DFT results

Compound & Symmetry & Theory & Result \\
\hline
SrMgPd2Ge2 & P-3m1 & r2SCAN & E$_{hull}$ 0.0 meV per atom; cohesive energy 3.95 eV atom⁻¹; Fermi-level density of states 0.40 per eV per atom; Sommerfeld constant without mass enhancement 5.64 mJ/(mol K²); density 6.45 g cm⁻³ \\
orthorhombic Zn$_5$Ag$_5$Ba$_2$ & #38 & r2SCAN & E$_{hull}$ 5 meV per atom; cohesive energy 2.37 eV atom⁻¹; Fermi-level density of states 0.48 per eV per atom; Sommerfeld constant without mass enhancement 13.6 mJ/(mol K²); density 7.35 g cm⁻³ \\
orthorhombic Ga$_2$InBa$_8$ & #44 & r2SCAN & E$_{hull}$ 11 meV per atom; cohesive energy 2.51 eV atom⁻¹; Fermi-level density of states 0.64 per eV per atom; Sommerfeld constant without mass enhancement 16.5 mJ/(mol K²); density 4.60 g cm⁻³ \\
trigonal Sn$_6$Ti$_{10}$Si & #162 & r2SCAN & E$_{hull}$ 0.0 meV per atom; cohesive energy 4.66 eV atom⁻¹; Fermi-level density of states 0.67 per eV per atom; Sommerfeld constant without mass enhancement 26.9 mJ/(mol K²); density 6.44 g cm⁻³; formation energy per atom including spin-orbit coupling -0.477 eV atom⁻¹ \\
hexagonal GaInRh & #189 & r2SCAN & E$_{hull}$ 96 meV per atom; cohesive energy 4.00 eV atom⁻¹; Fermi-level density of states 0.29 per eV per atom; Sommerfeld constant without mass enhancement 2.07 mJ/(mol K²); density 9.40 g cm⁻³ \\
triclinic MnAg$_2$KBr$_8$ & #2 & r2SCAN+U+rVV10 & E$_{hull}$ 62 meV per atom; Fermi-level density of states 0.36 per eV per atom; Sommerfeld constant without mass enhancement 10.1 mJ/(mol K²); density 4.40 g cm⁻³ \\
tetragonal Cu$_3$Pd$_2$Ni & #123 & r2SCAN & E$_{hull}$ 57 meV per atom; cohesive energy 4.13 eV atom⁻¹; Fermi-level density of states 0.47 per eV per atom; Sommerfeld constant without mass enhancement 6.66 mJ/(mol K²); density 10.23 g cm⁻³ \\
orthorhombic Al$_5$Ni$_4$La$_2$ & #69 & r2SCAN & E$_{hull}$ 97 meV per atom; cohesive energy 4.57 eV atom⁻¹; Fermi-level density of states 0.47 per eV per atom; Sommerfeld constant without mass enhancement 12.1 mJ/(mol K²); density 5.59 g cm⁻³ \\
trigonal Pb$_2$MgLi$_6$ & #164 & r2SCAN & E$_{hull}$ 24 meV per atom; cohesive energy 2.20 eV atom⁻¹; Fermi-level density of states 0.18 per eV per atom; Sommerfeld constant without mass enhancement 3.78 mJ/(mol K²); density 4.73 g cm⁻³; formation energy per atom including spin-orbit coupling -0.349 eV atom⁻¹ \\
monoclinic Ni$_3$Sb$_5$Te & #10 & r2SCAN & E$_{hull}$ 7 meV per atom; cohesive energy 3.42 eV atom⁻¹; Fermi-level density of states 0.40 per eV per atom; Sommerfeld constant without mass enhancement 8.55 mJ/(mol K²); density 7.86 g cm⁻³; formation energy per atom including spin-orbit coupling -0.196 eV atom⁻¹ \\
Sc2TiSnC & P4/mmm & r2SCAN & E$_{hull}$ 58 meV per atom; cohesive energy 5.52 eV atom⁻¹; Fermi-level density of states 0.50 per eV per atom; Sommerfeld constant without mass enhancement 5.90 mJ/(mol K²); density 5.11 g cm⁻³; formation energy per atom including spin-orbit coupling -0.798 eV atom⁻¹ \\
tetragonal SnPd$_5$Ca$_2$ & #107 & r2SCAN & E$_{hull}$ 71 meV per atom; cohesive energy 4.13 eV atom⁻¹; Fermi-level density of states 0.25 per eV per atom; Sommerfeld constant without mass enhancement 4.80 mJ/(mol K²); density 8.41 g cm⁻³; formation energy per atom including spin-orbit coupling -0.630 eV atom⁻¹ \\
orthorhombic Zn$_2$PdZr & #59 & r2SCAN & E$_{hull}$ 40 meV per atom; cohesive energy 3.66 eV atom⁻¹; Fermi-level density of states 0.27 per eV per atom; Sommerfeld constant without mass enhancement 2.56 mJ/(mol K²); density 8.57 g cm⁻³ \\
Ca3Au4Ga4 & Immm & r2SCAN & E$_{hull}$ 45 meV per atom; cohesive energy 3.50 eV atom⁻¹; Fermi-level density of states 0.42 per eV per atom; Sommerfeld constant without mass enhancement 11.0 mJ/(mol K²); density 8.32 g cm⁻³; formation energy per atom including spin-orbit coupling -0.668 eV atom⁻¹ \\
monoclinic Zr$_4$Sc$_5$N$_{10}$ & #12 & r2SCAN & E$_{hull}$ 45 meV per atom; cohesive energy 6.77 eV atom⁻¹; Fermi-level density of states 0.12 per eV per atom; Sommerfeld constant without mass enhancement 5.3 mJ/(mol K²); density 5.25 g cm⁻³ \\
tetragonal Ga$_9$Ru$_5$Y$_2$ & #139 & r2SCAN & E$_{hull}$ 0.0 meV per atom; cohesive energy 4.65 eV atom⁻¹; Fermi-level density of states 0.18 per eV per atom; Sommerfeld constant without mass enhancement 6.9 mJ/(mol K²); density 8.64 g cm⁻³ \\